DFT results

formula	space group	method	remark	result
MgHg3Te4	P-43m	DFT-LDA	-	unit cell volume 266.8 Å³; number of atoms in the cell 8
tetragonal Mg4IrCu	I422, no. 97	r2SCAN meta-GGA	-	unit cell volume (12 atoms) 215.6 Å³
tetragonal ordered PtSe0.5S0.5	P4/mmm, no. 123	GFN1-xTB (tight binding)	-	unit-cell volume (4 atoms) 71.35 Å³
orthorhombic AlGa3N4	Pmm2, no. 25	DFT-LDA	-	cell volume 87.62 Å³; number of formula units Z 1
triclinic LiBH8O7	P-1, no. 2	MACE-MPA-0+D3(BJ) (machine-learned potential)	-	unit cell volume 267.5 Å³; number of atoms in the cell 34
Nb2Mn12P7	P-6	r2SCAN meta-GGA	-	unit cell volume 264.2 Å³; number of atoms in the cell 21
rhombohedral IrCoSi4	R-3m, no. 166	DFT (PBEsol)	-	unit cell volume (hexagonal axes) 498.8 Å³; number of formula units Z 6
monoclinic W2SeS3	Cm, no. 8	PET-OMat-S+D3(BJ) (machine-learned potential)	-	unit-cell volume 218.3 Å³; number of formula units Z 2
rhombohedral Ti6CSb	R-3, no. 148	MACE-MPA-0 (machine-learned potential)	-	unit cell volume (hexagonal axes) 386.0 Å³; number of atoms in the cell 24; volume per atom 16.08 Å³
Pt2HgPo3	P-3m1	r2SCAN meta-GGA	-	cell volume (Z = 2) 328.0 Å³; volume per atom 27.33 Å³
monoclinic Hf3Ti6CN2	C2/m, no. 12	PET-OMat-S (machine-learned potential)	-	unit cell volume (24 atoms) 363.5 Å³
hexagonal Mn2Au	P6/mmm, no. 191	DFT (PBE)	-	conventional cell volume 44.16 Å³; number of atoms in the cell 3
LiAsF6·H2O	Imma	r2SCAN meta-GGA	-	conventional cell volume 476.1 Å³; number of atoms in the cell 44
monoclinic (C2H3N)2(Br2)	C2/m, no. 12	vdW-DF2	-	volume of the conventional unit cell 413.3 Å³; number of atoms in the cell 28
tetragonal Ba3Mg4Ag2	I4/mcm, no. 140	r2SCAN+rVV10	-	unit cell volume (Z = 4) 1212 Å³; volume per atom 33.66 Å³
rhombohedral In3Ga2P2Sb3	R3m, no. 160	r2SCAN meta-GGA	-	conventional cell volume (hexagonal axes) 867.8 Å³; number of formula units Z 3
triclinic ordered W0.5Mo0.5O2	P-1, no. 2	r2SCAN+rVV10	-	unit-cell volume 132.2 Å³; number of atoms in the cell 12; volume per atom 11.02 Å³
orthorhombic Ti6Mn5Ru	Immm, no. 71	r2SCAN meta-GGA	-	unit cell volume (Z = 2) 335.3 Å³
triclinic Ag2Tl2S3Se	P1, no. 1	PET-MAD-S 1.6 (machine-learned potential)	-	unit-cell volume 211.5 Å³; number of atoms in the cell 8; volume per atom 26.43 Å³
AgCuPdSn	Pmm2	DFT (PBE)	-	volume of the conventional unit cell 137.2 Å³; number of atoms in the cell 8; volume per atom 17.15 Å³
cubic Cr4GeS8	F-43m, no. 216	DFT (PBE)	doubtful: the run may have ended in a false, metastable or unconverged electronic or spin state	volume of the unit cell 844.1 Å³; number of atoms in the cell 52
Sr3BiN	P63/mmc	r2SCAN meta-GGA	-	volume of the unit cell (10 atoms) 296.7 Å³
Ba6Sr2Pd	Fm-3m	r2SCAN+rVV10	-	unit cell volume 2054 Å³; number of atoms in the cell 36; volume per atom 57.05 Å³
RbTlI2Br2	Pnna	HSE06 hybrid DFT	-	volume of the conventional unit cell (24 atoms) 1140 Å³; volume per atom 47.52 Å³